Computed values

* La2Pd6Ga [R-3m]: DFT (r2SCAN) spectral position of the reflectivity minimum 740 nm, reflectance at the local minimum of the reflection spectrum 46 %
* AgSe₂ [Pnnm]: DFT (r2SCAN) spectral position of the reflectivity minimum 610 nm, reflectance at the local minimum of the reflection spectrum 15 %